Q: What does EAM (force field) give for Co2NiPtCu6 (Pm, no. 6)?
A: The G_Hill is 58.79 GPa, the Young's modulus (Voigt–Reuss–Hill average) is 155.8 GPa, the highest phonon frequency at q = 0 for the cell used in the calculation is 292.1 cm-1, the mixing energy relative to CoNiCu3 and CoPtCu3 in the R3m structure is -14.78 meV per atom, the Poisson's ratio (Voigt–Reuss–Hill average) is 0.325 and the v_L (polycrystal) is 4.591 km s⁻¹.

Task: estimate the r2SCAN+rVV10 result for Ba5Al2As6 (Pbam).
Answer: main component V_zz of the EFG tensor at Al 2.30 ×10²¹ V/m², asymmetry parameter of the electric field gradient at Al 0.08, Al quadrupolar coupling constant C_Q (absolute value) 8.16 MHz and Al NQR frequency ν_NQR (highest line) 2.44 MHz

Task: estimate the r2SCAN+rVV10 result for BiScTe (P4/nmm).
Answer: net transport spin polarization along the majority-spin direction 0.00 %, root mean square Fermi velocity 6.87 10⁵ m/s, lowest plasma frequency ω_p along any direction 1.85 eV, ρλ product 15.8 10⁻¹⁶ Ω m², ρλ along the best axis 11.3 10⁻¹⁶ Ω m² and resistivity–mean free path product along the least favorable axis 74.8 10⁻¹⁶ Ω m²

Q: What does r2SCAN+rVV10 give for a MoSi2N4/MoxW1−xTe2 (x = 0.25) van der Waals heterostructure?
A: The interlayer binding energy is 18.51 meV Å⁻², the separation between the two sheets is 3.605 Å and the interfacial dipole shift is -0.148 eV.

Task: estimate the HSE06 + SOC result for GaSe2 (P1, no. 1).
Answer: σ/τ in the direction of maximum conductivity at zero doping and T = 900 K 0.0013 ×10¹⁸ per Ω m s, σ_2/τ (undoped, 900 K) 0.00051 ×10¹⁸ per Ω m s and electrical conductivity divided by relaxation time (undoped, third-best conducting axis, 900 K) 0.00027 ×10¹⁸ per Ω m s

Q: What does r2SCAN+SOC give for NbW2Mo5 (I4/mmm, no. 139)?
A: The formation energy is -0.05 eV/atom.

Q: What does r2SCAN+rVV10 give for In3AsSe2 (P3m1, no. 156)?
A: The computed VBM–CBM gap is 0.26 eV.

Task: estimate the r2SCAN meta-GGA result for Sr2MnPt3Ga4 (P-4m2, no. 115).
Answer: Sr 4d PDOS at E_F (states/eV/Sr atom) 0.48, Mn 3d PDOS at E_F (states/eV/Mn atom) 0.57, Pt 5d PDOS at E_F (states/eV/Pt atom) 0.28, Ga 4s PDOS at E_F (states/eV/Ga atom) 0.058 and Ga 4p PDOS at E_F (states/eV/Ga atom) 0.53

Q: What does band alignment in G0W0 (on r2SCAN's bands) give for the Zn4BeS5(1110) surface (I-4m2, no. 119)?
A: The ionisation energy of the most stable surface (G₀W₀) is 7.32 eV.

Q: What does r2SCAN+rVV10 give for Sn6As5 (C2/m, no. 12)?
A: The bare plasma frequency ω_pl is 4.80 eV, the Fermi velocity v_F (rms) is 7.91 ×10⁵ m/s, the interconnect figure of merit ρλ is 18.6 ×10⁻¹⁶ Ω m², the smallest principal plasma frequency is 4.16 eV, the Drude plasma energy (maximum over directions) is 5.51 eV and the ρλ product along the best axis is 15.7 ×10⁻¹⁶ Ω m².

Q: What does DFT (PBEsol) give for Cu4In2Sn (R-3m, no. 166)?
A: The average volume per atom is 17.0 Å³ per atom.

Q: What does r2SCAN meta-GGA give for CaFeTeO6 (C2, no. 5) (remark: without scattering by spins)?
A: The lattice thermal conductivity along the a axis at room temperature from the Boltzmann transport equation with r2SCAN is 9.30 W m⁻¹ K⁻¹, the κ_lat,b (300 K, BTE, r2SCAN) is 9.05 W m⁻¹ K⁻¹, the κ_L along c at room temperature (r2SCAN-BTE) is 4.58 W m⁻¹ K⁻¹, the isotropic average of the lattice thermal conductivity tensor at room temperature without isotopic disorder (phonon Boltzmann equation, r2SCAN meta-GGA) is 7.73 W m⁻¹ K⁻¹ and the largest principal value of the r2SCAN BTE lattice thermal conductivity tensor at room temperature is 9.31 W m⁻¹ K⁻¹.

Task: estimate the DFT (PBEsol) result for ZnSn2 (Fm-3m, no. 225).
Answer: formation energy 0.05 eV/atom

Task: estimate the r2SCAN meta-GGA result for Sm3MnAlS7 (P6_3, no. 173).
Answer: phonon free energy F_ph(50 K) 38 meV per atom, phonon free energy F_ph(100 K) 34 meV per atom, phonon free energy F_ph(200 K) 18 meV per atom, phonon free energy F_ph(298 K) -9 meV per atom, phonon free energy F_ph(600 K) -132 meV per atom and phonon free energy F_ph(1000 K) -354 meV per atom

Q: What does r2SCAN+rVV10 give for La4IrNSe2 (P2/m)?
A: The density of states at the Fermi level with spin-orbit coupling is 0.44 per eV per atom.

Q: What does RPBE give for the (210) surface of ZrRhAs (Pnma)?
A: The RPBE adsorption energy of N is 0.29 eV.

Task: estimate the HSE06 hybrid DFT result for Al7PAs2Sb4 (R3m, no. 160) (2 GPa).
Answer: volumetric change -2.879 %

Q: What does r2SCAN meta-GGA give for CuTi3S6 (R-3, no. 148)?
A: The real part of the relative permittivity at 633 nm is 7.3 and the dielectric loss factor ε″ at 633 nm wavelength is 9.5.

Q: What does r2SCAN meta-GGA give for CaPdSn2 (P2_1/m, no. 11)?
A: The average Bader volume per Ca atom is 15.4 Å^3, the average Bader volume per Pd atom is 25.0 Å^3 and the average Bader volume per Sn atom is 29.1 Å^3.

Q: What does r2SCAN meta-GGA give for CmIr3P (I4mm, no. 107)?
A: The average Bader charge of Cm is 1.59 e, the average Bader charge of Ir is -0.55 e and the average Bader charge of P is 0.07 e.

Task: estimate the r2SCAN meta-GGA result for Zr6ON5 (C2/m, no. 12).
Answer: average volume per atom 12.1 Å³ per atom

Task: estimate the r2SCAN meta-GGA result for CuSi (Immm) (at 2.5 GPa).
Answer: near-Fermi-level density of states (DOS, window half-width ≈ 0.2 eV) 0.239 states/eV per atom and ⟨v_F⟩ 8.578 10⁵ m/s

Task: estimate the HSE06 hybrid DFT result for a vacant arsenic site in CuAl3As2Se2 (P-4m2, no. 115) (remark: further charges may be stable).
Answer: (+1/−1) level relative to the valence band maximum 0.84 eV, (+1/−1) level's depth below the conduction band minimum 1.19 eV, (−1/−2) level relative to the valence band maximum 1.97 eV, (−1/−2) level's depth below the conduction band minimum 0.06 eV, (−2/−3) level relative to the valence band maximum 2.02 eV and (−2/−3) level's depth below the conduction band minimum 0.01 eV

Task: estimate the HSE06 hybrid DFT result for Cd on Ga's site next to Zn on Ga's site in wurtzite GaN (P63mc).
Answer: complex binding energy for Cd(Ga) (q = 0) + Zn(Ga) (q = 0) ⇌ (Cd(Ga)–Zn(Ga)) (q = 0) (energy released on pairing) 0.30 eV, complex binding energy for Cd(Ga) (q = 0) + Zn(Ga) (q = -1) ⇌ (Cd(Ga)–Zn(Ga)) (q = -1) (energy released on pairing) 0.27 eV and complex binding energy for Cd(Ga) (q = -1) + Zn(Ga) (q = -1) ⇌ (Cd(Ga)–Zn(Ga)) (q = -2) (energy released on pairing) -0.50 eV

Q: What does r2SCAN meta-GGA give for BaCa3Zn4 (P4/mmm)?
A: The main component V_zz of the EFG tensor at Ba is 2.87 ×10²¹ V/m², the asymmetry parameter of the electric field gradient at Ba is 0.00, the Ba quadrupolar coupling constant C_Q (absolute value) is 16.4 MHz, the Ba NQR frequency ν_NQR (highest line) is 8.18 MHz, the main component V_zz of the EFG tensor at Zn is 1.39 ×10²¹ V/m² and the asymmetry parameter of the electric field gradient at Zn is 0.61.

Task: estimate the r2SCAN+rVV10 result for a-HfMgZrOxNy (Hf:Mg:Zr = 45:39:16, O:N = 93:7) (remark: a learned potential made the glass).
Answer: Cahill minimum lattice thermal conductivity at room temperature 1.0 W m⁻¹ K⁻¹, glass-limit thermal conductivity from Cahill's formula for T ≫ Θ_D 1.2 W m⁻¹ K⁻¹, longitudinal wave velocity 5.39 km s⁻¹ and transverse speed of sound 2.79 km s⁻¹

Task: estimate the HSE06 hybrid DFT result for W substituting for Mo in HfZrMoN3 (P63mc) (1 in 8).
Answer: near-Fermi-level density of states (DOS, window half-width ≈ 0.4 eV) 0.358 states/eV per atom

Task: estimate the r2SCAN+rVV10 result for NiPtBi (P-3m1).
Answer: per-atom electron population of the occupied Ni(3d) states 8.8, barycentre of the filled part of the Ni 3d band referenced to the Fermi energy -1.64 eV, per-atom electron population of the occupied Pt(5d) states 9.0, barycentre of the filled part of the Pt 5d band referenced to the Fermi energy -3.59 eV, per-atom electron population of the occupied Bi(6s) states 1.9 and barycentre of the filled part of the Bi 6s band referenced to the Fermi energy -10.95 eV

Q: What does r2SCAN meta-GGA give for Sc3Zr3MnTe2 (P-62m, no. 189)?
A: The reflectivity (450 nm) is 44 %, the reflectivity (550 nm) is 47 %, the reflectivity (633 nm) is 50 % and the reflectivity (650 nm) is 50 %.

Task: estimate the r2SCAN meta-GGA result for Mg2Ga (P-62m, no. 189).
Answer: near-Fermi-level density of states (DOS, window half-width ≈ 0.2 eV) 0.292 states/eV per atom

Task: estimate the r2SCAN+U result for Bi2NiGeO6 (R3, no. 146).
Answer: K/G 2.25, longitudinal speed of sound 4.65 km s⁻¹, shear-wave speed c_s 2.46 km s⁻¹, Debye-averaged speed of sound 2.75 km s⁻¹, Debye characteristic temperature 357 K and κ_L,min 1.0 W m⁻¹ K⁻¹

Q: What does PET-OMAD-S (machine-learned potential) give for a neutral palladium self-interstitial in CaLaPd5As2 (P4/mmm, no. 123) (36-site supercell, all Δμ = 0 relative to the elemental phases)?
A: The E_f is 1.60 eV.